DFT results

When BaSn2I6 in P-31m is calculated with r2SCAN+rVV10, the formation energy is -0.98 eV/atom.
When InBP2 in P3m1 (on the lattice of GaBP2) is calculated with PBE, the lowest optical phonon at the zone centre (negative if imaginary) is -38.35 cm⁻¹.
When SrNi3O6 in No. 12 (double counting: following, kelvin: 600) is calculated with PBEsol+DMFT at 600 K, paramagnetic, the paramagnet's gap by DMFT is 0.8 eV, the paramagnet's largest lasting local moment along one axis by DMFT is 1.8 μB and the largest instantaneous local moment along one axis by DMFT is 1.84 μB.
When ZrO2 (P42/nmc) is measured, the band gap is 5.8 eV (tetragonal). When t-zirconia is calculated with GW (G₀W₀@PBE), the calculated band gap is 5.53 eV.
When Cs2Li5Zn2Cl11 in No. 146 (compare: mixture) is calculated with PBE against the same mixture, the energy in PBE above the mixture of its competing phases is 14 meV per atom.
We ran Boltzmann equation in PET-MAD, on a structure that the potential relaxed and DFT didn't on NaBi2InO6 in No. 143 (temperature: 300) and found that its mean lattice thermal conductivity at 300 K by the Boltzmann equation in a learned potential is 1.59 W/(m K), its mean lattice thermal conductivity with one isotope of each element at 300 K by the Boltzmann equation in a learned potential is 1.59 W/(m K), its mean width of the phonons, as a share of their frequency, at 300 K by the Boltzmann equation in a learned potential is 5.4 %, its share of the lattice thermal conductivity that is tunnelling between modes at 300 K by the Boltzmann equation in a learned potential is 32 %, its share of the heat-carrying phonons' scattering that is by four-phonon collisions at 300 K by the Boltzmann equation in a learned potential is 11 % and its free path beyond which half of the heat is carried at 300 K by the Boltzmann equation in a learned potential is 22.3 nm.
Experimentally, Ga (Cmce) has a density of 5.91 g/cm³ (face-centred orthorhombic, 293 K). When alpha-gallium is calculated with PBEsol, the density is 6.065 g/cm³, the mean distance to the nearest neighbour is 2.480 Å, the shortest distance from Ga to its first shell of neighbours is 2.480 Å and the longest distance from Ga to its first shell of neighbours is 2.778 Å.
We ran r2SCAN+rVV10 on ScInS3 in No. 148 and found that its formation energy is -1.46 eV/atom.
When CdCl2-type cadmium bromide in No. 166 (at p = 1 GPa) is calculated with PBE+D3(BJ), the lowest optical phonon at the zone centre (negative if imaginary) is 80.57 cm⁻¹, the mean lattice thermal conductivity at 300 K is 1.953 W/(m K), the lattice thermal conductivity across the c axis at 300 K is 2.393 W/(m K) and the mean lattice thermal conductivity at 300 K with a single isotope of each element is 1.961 W/(m K).
When L12 LuAl3 in No. 221 is calculated with LDA (remark: doubtful), the mean Fermi velocity is 7.707 10⁵ m/s.
When Zr2ScB6 in No. 166 is calculated with PET-OMAD-S (machine-learned potential), the formation energy is -1.04 eV/atom.
We ran r2SCAN on 4H-SiC grown at T = 1425 °C with anion share 0.8 and doped with Sc to 10^17 cm^-3 (remark: in holes, at the solubility limit) and found that its log10 of the doping limit per cm³ is 14.47.
We ran r²SCAN on NaIrIn2 in No. 63 and found that its formation energy is -0.21 eV/atom.
When KCuAl2SeS3 in No. 40 is calculated with HSE06, the calculated least direct gap is 3.00 eV.
We ran r²SCAN on BaLuPd2P2 in No. 194 and found that its volume is 21.1 Å³/atom.
When KGaH4 (potassium gallium hydride) in No. 62 is calculated with r²SCAN, the density is 2.11 g/cm³, the energy above competing phases is -51 meV/atom and the cohesive energy is 2.43 eV/atom.